Calculated properties

Task: estimate the GFN1-xTB (tight binding) result for Ti4VCrC4 in C2/m.
Answer: unit cell volume 209.1 Å³ and number of atoms in the cell 20

Q: What does DFT (r2SCAN) give for Al1 In5 Nb1 in P2/m?
A: The unit cell volume is 984.1 Å³, the number of atoms in the cell is 42 and the volume per atom is 23.43 Å³.

Q: What does SevenNet-0 (machine-learned potential) give for As1 La1 Mg1 O1 in P4/nmm?
A: The unit cell volume (8 atoms) is 160.7 Å³.

Task: estimate the rigid-ion Morse (force field) result for tetragonal SrZrO3 in I4/mcm.
Answer: unit cell volume 282.4 Å³, number of atoms in the cell 20 and volume per atom 14.12 Å³

Q: What does PET-OMat-S (machine-learned potential) give for As2 Hf1 Nb1 Si2 in P4mm?
A: The unit cell volume is 102.9 Å³ and the number of formula units Z is 1.

Task: estimate the DFT-LDA result for Hf1 S2 Se2 Sn1 in P3m1.
Answer: unit cell volume (Z = 1) 137.9 Å³

Task: estimate the DFT (PBEsol) result for Li2 S1 Se3 Tl2 in C2.
Answer: unit cell volume 413.1 Å³ and number of formula units Z 2

Q: What does DFT (r2SCAN) give for Ag1 Cl6 Rb2 Rh1 in Fm3̄m?
A: The unit cell volume is 1015 Å³ and the number of formula units Z is 4.

Q: What does DFT (r2SCAN) give for Ag3Se2 in C2/m?
A: The unit cell volume is 407.2 Å³, the number of atoms in the cell is 20 and the volume per atom is 20.36 Å³.

Task: estimate the optPBE-vdW result for Mo4Ir3Pt in Cmm2.
Answer: unit cell volume (16 atoms) 243.6 Å³

Task: estimate the DFT (r2SCAN) result for Zn2SiO4-V in Imma.
Answer: unit cell volume (Z = 8) 555.8 Å³ and volume per atom 9.925 Å³

Q: What does DFT (PBEsol) give for As2 Bi1 Ga4 P1 in P4̄m2?
A: The unit cell volume is 192.0 Å³, the number of atoms in the cell is 8 and the volume per atom is 24.00 Å³.

Task: estimate the DFT (PBEsol) result for Li2 N1 Sn3 Zr3 in P6₃/mcm.
Answer: unit cell volume 325.3 Å³ and number of formula units Z 2

Q: What does MEAM (force field) give for Fe5 Mn2 Ni3 in P2/m?
A: The unit cell volume is 117.4 Å³ and the number of formula units Z is 1.

Q: What does DFT (PBEsol) give for Hf1 Ni3 in P6₃/mmc?
A: The unit cell volume is 199.0 Å³ and the number of atoms in the cell is 16.

Task: estimate the DFT (r2SCAN) result for Chevrel-phase NiMo₆Te₈ in P1̄.
Answer: unit cell volume (Z = 1) 362.9 Å³

Task: estimate the DFT (r2SCAN) result for Hf3Co2Ni2Si4 in Imm2.
Answer: unit cell volume (Z = 2) 302.3 Å³

Q: What does DFT (PBEsol) give for CdIn2Se4 in I-42m?
A: The unit cell volume is 390.1 Å³ and the number of formula units Z is 2.

Task: estimate the DFT (r2SCAN) result for Y4NiGa3 in Pmm2.
Answer: unit cell volume (Z = 1) 183.8 Å³

Q: What does DFT (r2SCAN) give for Pb1 Pt1 Te1 in P2₁3?
A: The unit cell volume is 296.9 Å³, the number of formula units Z is 4 and the volume per atom is 24.74 Å³.

Task: estimate the DFT (r2SCAN) result for B2 C2 Er1 in P4/mbm.
Answer: unit cell volume (Z = 2) 99.00 Å³

Task: estimate the B3LYP result for Ba1 Fe12 O19 in P6₃/mmc.
Answer: unit cell volume (64 atoms) 714.2 Å³

Task: estimate the PET-OMAD-S (machine-learned potential) result for ordered Hf₀.₅Zr₀.₅O₂ in Pmn2₁.
Answer: unit cell volume 117.9 Å³ and number of atoms in the cell 12

Q: What does BEEF-vdW give for Ir1 Rh2 Zn3 Zr3 in P6̄2m?
A: The unit cell volume (9 atoms) is 155.2 Å³.

Q: What does DFT (PBEsol) give for Ba2 Mn1 O6 Te1 in P4/mmm?
A: The unit cell volume is 135.3 Å³, the number of formula units Z is 1 and the volume per atom is 13.53 Å³.

Task: estimate the Stillinger-Weber (force field) result for Cd2 S4 Se1 Zn3 in Imm2.
Answer: unit cell volume (20 atoms) 445.3 Å³

Task: estimate the DFT (r2SCAN) result for BaSrO2 in I41/amd.
Answer: unit cell volume 308.0 Å³, number of formula units Z 4 and volume per atom 19.25 Å³

Q: What does PET-OMAD-S (machine-learned potential) give for InGaAl2N4 in Pm?
A: The unit cell volume (8 atoms) is 94.61 Å³.

Task: estimate the DFT-LDA result for cubic Ag₂O.
Answer: unit cell volume (Z = 2) 101.2 Å³ and volume per atom 16.87 Å³

Q: What does DFT (r2SCAN) give for Mg1 Pt2 Sr1 Zn1 in I4̄m2?
A: The unit cell volume is 204.8 Å³ and the number of atoms in the cell is 10.

Task: estimate the hybrid DFT (HSE06) result for F1 Rb3 Te1 in Pm3̄m.
Answer: unit cell volume 171.6 Å³, number of formula units Z 1 and volume per atom 34.33 Å³

Task: estimate the DFT (PBE) result for ZrWSe5 in I4mm.
Answer: unit cell volume (Z = 2) 576.4 Å³